## Y3AsSe2 [P-3m1]
r2SCAN meta-GGA results
average Bader charge of Y: 1.74 e
average Bader charge of As: -1.98 e
average Bader charge of Se: -1.62 e